crystal	space group	method	unit cell volume (Z = 26) [Å³]
orthorhombic CoMn	No. 65	DFT (r2SCAN)	636.5